DFT results

- trigonal TiVCN (space group P3m1, #156): PBEsol phonon-limited resistivity at 300 K 25.1 μΩ cm
- TiMoNi6 (space group P-6m2): PBEsol phonon-limited resistivity at 300 K 22.4 μΩ cm
- tetragonal YTiGe (space group P4/nmm, #129): PBEsol phonon-limited resistivity at 300 K 59.6 μΩ cm
- B2 LuAu (space group Pm-3m): r2SCAN phonon-limited resistivity at 300 K 18.0 μΩ cm
- D022 HfAl3: PBEsol phonon-limited resistivity at 300 K 9.9 μΩ cm